Simulation summary

We ran r2SCAN on Sc₃Au₂ (space group P4/mbm) and found that its ε2^inter(0.5 eV) is 70, its ε2^inter(0.75 eV) is 47, its ε2^inter(1 eV) is 42, its ε2^inter(1.25 eV) is 36, its ε2^inter(1.5 eV) is 25 and its ε2^inter(2 eV) is 12.
We ran r2SCAN on Au₂PdGa (space group Fmmm) and found that its ε2^inter(0.5 eV) is 55, its ε2^inter(0.75 eV) is 38, its ε2^inter(1 eV) is 37, its ε2^inter(1.25 eV) is 31, its ε2^inter(1.5 eV) is 31 and its ε2^inter(2 eV) is 16.
We ran r2SCAN on Ba2Mg3ZnSn4 (space group P-4m2) and found that its ε2^inter(3 eV) is 18 and its ε2^inter(5 eV) is 4.7.
We ran r2SCAN on Mg2NiRuSb2 (space group Ibam) and found that its ε2^inter(0.5 eV) is 40, its ε2^inter(0.75 eV) is 21, its ε2^inter(1 eV) is 21, its ε2^inter(1.25 eV) is 16, its ε2^inter(1.5 eV) is 12 and its ε2^inter(2 eV) is 9.6.
When LaPd₂PtP (space group P4/nmm) is calculated with r2SCAN, the ε2^inter(0.5 eV) is 35, the ε2^inter(0.75 eV) is 56, the ε2^inter(1 eV) is 33, the ε2^inter(1.25 eV) is 22, the ε2^inter(1.5 eV) is 20 and the ε2^inter(2 eV) is 13.
When Cu₇Zn₂Ga₂ (space group Imm2) is calculated with r2SCAN, the ε2^inter(0.5 eV) is 101, the ε2^inter(0.75 eV) is 53, the ε2^inter(1 eV) is 38, the ε2^inter(1.25 eV) is 25, the ε2^inter(1.5 eV) is 20 and the ε2^inter(2 eV) is 7.5.
We ran r2SCAN on Ca₂Pd₄AlSn₃ (space group P-4m2) and found that its ε2^inter(0.5 eV) is 94, its ε2^inter(0.75 eV) is 43, its ε2^inter(1 eV) is 25, its ε2^inter(1.25 eV) is 20, its ε2^inter(1.5 eV) is 15 and its ε2^inter(2 eV) is 11.
We ran r2SCAN on BaMgAgAl (space group R3m) and found that its ε2^inter(3 eV) is 10 and its ε2^inter(5 eV) is 3.1.
We ran r2SCAN on LaAl11 (space group I41/amd) and found that its ε2^inter(3 eV) is 11 and its ε2^inter(5 eV) is 3.0.
We ran r2SCAN on PdAuSb (space group I4mm) and found that its ε2^inter(0.5 eV) is 42, its ε2^inter(0.75 eV) is 30, its ε2^inter(1 eV) is 27, its ε2^inter(1.25 eV) is 22, its ε2^inter(1.5 eV) is 21 and its ε2^inter(2 eV) is 19.
When Y₄AsS₃ (space group I4/mmm) is calculated with r2SCAN, the ε2^inter(3 eV) is 2.3 and the ε2^inter(5 eV) is 5.1.
We ran r2SCAN on Ca₂RhPt₃Ge₄ (space group P-4m2) and found that its ε2^inter(3 eV) is 7.7 and its ε2^inter(5 eV) is 6.2.
We ran r2SCAN on BaCa2IrO5 (space group Immm) and found that its ε2^inter(0.5 eV) is 2.2, its ε2^inter(0.75 eV) is 0.88, its ε2^inter(1 eV) is 0.05, its ε2^inter(1.25 eV) is 0.00, its ε2^inter(1.5 eV) is 0.00 and its ε2^inter(2 eV) is 0.08.
We ran r2SCAN on Zr5C4N (space group Immm) and found that its ε2^inter(0.5 eV) is 16, its ε2^inter(0.75 eV) is 7.8, its ε2^inter(1 eV) is 9.4, its ε2^inter(1.25 eV) is 9.5, its ε2^inter(1.5 eV) is 9.5 and its ε2^inter(2 eV) is 11.
When RhPt3Sb4 (space group P2/m) is calculated with r2SCAN, the ε2^inter(3 eV) is 7.9 and the ε2^inter(5 eV) is 8.9.
When YMg₂Si₂ (space group P4/mmm) is calculated with r2SCAN, the ε2^inter(3 eV) is 17 and the ε2^inter(5 eV) is 9.0.
When Sn4SbTe5 (space group I4/m) is calculated with r2SCAN+rVV10, the ε2^inter(0.5 eV) is 33, the ε2^inter(0.75 eV) is 65, the ε2^inter(1 eV) is 48, the ε2^inter(1.25 eV) is 56, the ε2^inter(1.5 eV) is 81 and the ε2^inter(2 eV) is 30.
We ran r2SCAN on Pd₄Cu₂Zn₃ (space group P-3m1) and found that its ε2^inter(3 eV) is 7.9 and its ε2^inter(5 eV) is 5.2.
We ran r2SCAN on Y2Zn3In (space group Fmmm) and found that its ε2^inter(3 eV) is 9.5 and its ε2^inter(5 eV) is 8.1.
We ran r2SCAN on LaYSi₃ (space group Cmcm) and found that its ε2^inter(0.5 eV) is 68, its ε2^inter(0.75 eV) is 47, its ε2^inter(1 eV) is 36, its ε2^inter(1.25 eV) is 32, its ε2^inter(1.5 eV) is 26 and its ε2^inter(2 eV) is 16.
We ran r2SCAN on TiGa₃ (space group Pm-3m) and found that its ε2^inter(3 eV) is 16 and its ε2^inter(5 eV) is 19.
We ran r2SCAN on Hf4Ir7Si6 (space group Im-3m) and found that its ε2^inter(3 eV) is 21 and its ε2^inter(5 eV) is 16.
When HfTi₂Se (space group Cmcm) is calculated with r2SCAN, the ε2^inter(3 eV) is 18 and the ε2^inter(5 eV) is 8.4.
We ran r2SCAN on HfCuZnSn (space group Pmmm) and found that its ε2^inter(0.5 eV) is 18, its ε2^inter(0.75 eV) is 19, its ε2^inter(1 eV) is 20, its ε2^inter(1.25 eV) is 20, its ε2^inter(1.5 eV) is 18 and its ε2^inter(2 eV) is 19.